DFT results

Within r2SCAN+D3(BJ), ordered VSe0.25S1.75 in R3m is found to have an average volume per atom of 18 Å³ per atom.